## MgZnGeO4 in No. 74
GGA-PBEsol results
mean electronic relative permittivity: 3.947
long-wavelength refractive index (mean over directions): 1.987